First-principles data

Q: What does PET-OMat-S (machine-learned potential) give for EuAg2Ga2 in I4/mmm?
A: The conventional cell volume (Z = 2) is 215.4 Å³.

Q: What does rVV10 give for Ag2In2SnSb in P-4m2?
A: The conventional cell volume (Z = 1) is 160.9 Å³.

Q: What does r2SCAN meta-GGA give for YZn₂AuO₄ in P-3m1, trigonal?
A: The conventional cell volume is 111.6 Å³ and the number of atoms in the cell is 8.

Q: What does DFT (PBEsol) give for BeZnSe₂ in R3m, rhombohedral (remark: doubtful: it relaxed to a cell whose proportions differ from the given one's by over 8%)?
A: The conventional cell volume (hexagonal axes) is 235.0 Å³ and the number of formula units Z is 3.

Task: estimate the DFT (PBEsol) result for ordered Hg₀.₂₅Zn₀.₇₅Se in I-42m, tetragonal.
Answer: conventional cell volume (16 atoms) 382.0 Å³ and volume per atom 23.87 Å³

Task: estimate the PET-MAD-S 1.6 (machine-learned potential) result for AgCu₂ in P-3m1, trigonal.
Answer: conventional cell volume (3 atoms) 40.90 Å³

Task: estimate the r2SCAN meta-GGA result for BaSrRu₂O₆ in P4/mmm, tetragonal.
Answer: conventional cell volume 126.1 Å³ and number of formula units Z 1

Q: What does PET-OMAD-S (machine-learned potential) give for B6AsN5 in P31m?
A: The conventional cell volume is 84.26 Å³ and the number of atoms in the cell is 12.

Task: estimate the r2SCAN meta-GGA result for Pt₂ZnAl in I4/mmm, tetragonal.
Answer: conventional cell volume (Z = 2) 113.6 Å³ and volume per atom 14.20 Å³

Task: estimate the Stillinger-Weber (force field) result for Cd5S2Se2Te in I-4m2.
Answer: conventional cell volume 552.9 Å³ and number of formula units Z 2

Task: estimate the r2SCAN meta-GGA result for Sc₂Ge₂Se₅ in Cm, monoclinic.
Answer: conventional cell volume (18 atoms) 429.7 Å³ and volume per atom 23.87 Å³

Task: estimate the r2SCAN meta-GGA result for HfCoCuAl in F-43m, cubic.
Answer: conventional cell volume (16 atoms) 228.8 Å³ and volume per atom 14.30 Å³

Task: estimate the rSCAN result for hexagonal gallium(III) phosphide.
Answer: conventional cell volume (Z = 2) 82.16 Å³

Q: What does r2SCAN+rVV10 give for BaAg₃In₃ in Pmmn, orthorhombic?
A: The conventional cell volume is 338.5 Å³ and the number of formula units Z is 2.

Q: What does r2SCAN+rVV10 give for Rb₂CuCl₇ in I4/mmm, tetragonal?
A: The conventional cell volume is 542.0 Å³ and the number of formula units Z is 2.

Task: estimate the OFR2 result for Cu₂CdSiS₄ in Pmn2₁, orthorhombic.
Answer: conventional cell volume (Z = 2) 301.4 Å³

Q: What does PET-OMat-S (machine-learned potential) give for Mn₅FeNi₄ in P4/m, tetragonal?
A: The conventional cell volume (Z = 1) is 121.7 Å³.

Q: What does DFT (PBEsol) give for Fe₇Ni in P4/mmm, tetragonal?
A: The conventional cell volume (8 atoms) is 88.08 Å³.

Q: What does r2SCAN meta-GGA give for Sc₂SiSe in R-3m, rhombohedral?
A: The conventional cell volume (hexagonal axes, Z = 3) is 247.7 Å³.

Task: estimate the PET-MAD-S 1.6 (machine-learned potential) result for zirconium monocarbide in R3m, rhombohedral.
Answer: conventional cell volume (hexagonal axes) 1081 Å³ and number of atoms in the cell 66

Task: estimate the PET-OMAD-S (machine-learned potential) result for Lu₃In₅ in Cmmm, orthorhombic.
Answer: conventional cell volume 380.4 Å³, number of formula units Z 2 and volume per atom 23.78 Å³

Task: estimate the DFT-LDA result for Ge₅C₃ in P-43m, cubic.
Answer: conventional cell volume 112.5 Å³ and number of atoms in the cell 8

Task: estimate the DFT (PBEsol) result for BaCaCdAsBi in Cmc2₁, orthorhombic.
Answer: conventional cell volume (20 atoms) 612.6 Å³

Task: estimate the DFT (PBE) result for potassium lutetium sulfide in R-3m, rhombohedral.
Answer: conventional cell volume (hexagonal axes, Z = 3) 302.1 Å³